DFT results

HfNb3Ga2N2 (P3m1) / DFT-HSE06 / computed band gap: 0.00 eV
Cd4SeS3 (Amm2) / DFT-PBEsol / computed band gap: 0.95 eV